1. YHOS (space group P21/m): HSE06 closest atom–atom distance 0.966 Å